FeNiRh₄Ga₂ (P4/mmm, #123) was studied in r²SCAN with spin–orbit coupling, where its total spin magnetisation (μ₀M_spin) equals 0.71 T.

MnNi₁₄Ge (P4/mmm, #123) was studied in r²SCAN with spin–orbit coupling, where its total spin magnetisation (μ₀M_spin) equals 0.85 T.